Computed values

Within r2SCAN+rVV10, cubic CaS (100) with an orthorhombic GeSe (001) overlayer is found to have an interfacial work of separation of 0.25 J m⁻², a shortest interatomic distance across the interface of 3.04 Å and an interface dipole (ID) of 0.32 eV.

a Cd (0001) coating on MnP-structured PtSi (011) was studied in r2SCAN+rVV10, where its interfacial work of separation equals 1.42 J m⁻², its work of adhesion (capped at twice the metal surface energy) equals 0.92 J m⁻², its Young–Dupré contact angle equals 0 ° and its interface distance d$_{int}$ equals 2.05 Å.

hexagonal BeO (10$\bar{1}$0) with an orthorhombic BiTi$_8$O$_7$ (010) overlayer was studied in r2SCAN+rVV10 (remark: this method failed a lab check: work of separation), where its interfacial work of separation equals 0.52 J m⁻².

trigonal Ni$_2$In$_3$ (0001) with a bcc Li (110) overlayer, lattice match 3 was studied in r2SCAN+rVV10, where its interfacial work of separation equals 2.01 J m⁻², its shortest interatomic distance across the interface equals 2.67 Å and its contact potential difference Φ(Li) − Φ(Ni$_2$In$_3$) equals -1.02 eV.

Within r2SCAN+rVV10, rhombohedral LiCoO2 (0001) grown on HfO2 (110) (Pca21), fit 2 is found to have an interfacial work of separation of 1.81 J m⁻², a shortest interatomic distance across the interface of 1.75 Å and an interface dipole (ID) of -1.63 eV.

Within r2SCAN+rVV10, cubic PbS (100) with a rutile RuO$_2$ (100) overlayer (remark: this method failed a lab check: work of separation) is found to have an interfacial work of separation of 0.51 J m⁻².

bcc Na (100) with a tetragonal CrO$_2$ (100) overlayer, lattice match 2 was studied in r2SCAN+rVV10, where its interfacial work of separation equals 2.85 J m⁻², its shortest interatomic distance across the interface equals 2.21 Å and its contact potential difference Φ(CrO$_2$) − Φ(Na) equals 3.76 eV.

Within r2SCAN+rVV10, P63/mmc Cr2AlC(0001) on Pm-3m ScAl3(111) is found to have an interfacial work of separation of 4.73 J m⁻², a shortest interatomic distance across the interface of 2.64 Å and a contact potential difference Φ(Cr$_2$AlC) − Φ(ScAl$_3$) of 0.32 eV.

Within r2SCAN+rVV10, tetragonal Ba$_2$CaWO$_6$ (112) with a rhombohedral BaTiO$_3$ (11$\bar{2}$0) overlayer is found to have an interfacial work of separation of 2.57 J m⁻², a shortest interatomic distance across the interface of 1.88 Å and an interface dipole (ID) of 0.486 eV.

Within r2SCAN+rVV10, Cm InGa3N4(010) [wurtzite (11-20)] on Ibam SiS2(010) is found to have an interfacial work of separation of 0.45 J m⁻², a shortest interatomic distance across the interface of 2.74 Å and an interface dipole (ID) of 0.90 eV.

P63/mmc RhTe(10-11) on P-6m2 InSe(0001) was studied in r2SCAN+rVV10 (remark: this method failed a lab check: work of separation), where its interfacial work of separation equals 0.31 J m⁻².

hexagonal Mg (0001) with a fcc Pt (111) overlayer was studied in r2SCAN+rVV10, where its interfacial work of separation equals 3.85 J m⁻², its shortest interatomic distance across the interface equals 2.48 Å and its contact potential difference Φ(Pt) − Φ(Mg) equals 1.98 eV.